MnRuCo3Ni3 (space group Amm2) | PET-OMat-S (machine-learned potential) | unit-cell volume: 183.5 Å³ | number of atoms in the cell: 16 | volume per atom: 11.47 Å³
CaAlGeF (space group P4/nmm) | DFT (r2SCAN) | unit-cell volume (Z = 2): 143.5 Å³